According to r²SCAN, La3RhPd2InSn2 (space group Amm2) has a computed electronic band gap Eg with SOC included of 0.00 eV. According to HSE, SrPdPtBi2 (space group No. 11) has a computed electronic band gap Eg with SOC included of 0.00 eV. According to r²SCAN, Pd2InBi (space group P4/mmm) has a computed electronic band gap Eg with SOC included of 0.00 eV. At the HSE level, LaPtP (space group No. 187) shows a computed electronic band gap Eg with SOC included of 0.00 eV. At the r²SCAN level, Mg3AgSn2 (space group No. 123) shows a computed electronic band gap Eg with SOC included of 0.00 eV. At the r²SCAN level, YbRhAl (space group No. 62) shows a computed electronic band gap Eg with SOC included of 0.00 eV. At the r2SCAN+rVV10 level, La4Sb2AsN2 (space group No. 12) shows a computed electronic band gap Eg with SOC included of 0.00 eV. At the HSE level, Ni5InP (space group No. 123) shows a computed electronic band gap Eg with SOC included of 0.00 eV. According to r²SCAN, Sc2Ir6C (space group No. 225) has a computed electronic band gap Eg with SOC included of 0.00 eV. According to r²SCAN, Zr2Ir3Sn2 (space group No. 160) has a computed electronic band gap Eg with SOC included of 0.00 eV. At the r²SCAN level, YPdPtSi2 (space group No. 129) shows a computed electronic band gap Eg with SOC included of 0.00 eV. According to HSE, CsCuPaS4 (space group P21/m) has a computed electronic band gap Eg with SOC included of 0.00 eV.